Formula	Symmetry	System	Method	Computed Kane energy of the transition across the least direct gap [eV]
orthorhombic indium(III) molybdate (In₂Mo₃O₁₂)	Pbcn	-	r²SCAN	0.01
orthorhombic dipotassium triselenide (K₂Se₃)	Cmc2₁	-	r²SCAN+rVV10	0.29
cubic O₈Po₃Ti	Ia3̄	gap: HSE06, wavelength: 589, thickness: 500	r²SCAN	1.17
Hf7ZrO16	P1	gap: HSE06, wavelength: 532, thickness: 500	r²SCAN	0.00
hexagonal yttrium indate	P6₃cm	-	r²SCAN+rVV10	2.80